With r2SCAN meta-GGA, we obtain for Ce₂N₂Se(101̄0) surface (space group P3̄m1) (half a plane of Se termination above CeN) a surface energy of 1.07 J/m².
Calculations on the (011) surface of LiLaCu2Se3 (space group Pnma) with r2SCAN+rVV10 yield a surface energy of 0.64 J/m².
With DFT (PBEsol), we obtain for the (30-31) surface of SrCo2In9 (space group P6/mmm) (no spin) a surface energy of 0.81 J/m².
Calculations on PaMnCoSi₂(001) surface (space group P4/nmm) with r2SCAN meta-GGA yield a surface energy of 2.33 J/m².
Calculations on the (010) surface of Pd3Ag2Sn (space group Cmmm) (12.3 Å film) with PET-OMat-S (machine-learned potential) yield a surface energy of 1.10 J/m².
With r2SCAN meta-GGA, we obtain for AgSi₂₆C₂₇(110) surface (space group F4̄3m) a surface energy of 2.94 J/m².
Calculations on Rh₆Pt₃Sn(0001) surface (space group R3̄m) with r2SCAN meta-GGA yield a surface energy of 1.04 J/m².
With LDA+U, we obtain for the (001) surface of WV2O6 (space group P42/mnm) (17.2 Å film) (remark: doubtful: it includes the strain energy of another functional's geometry) a surface energy of 2.01 J/m².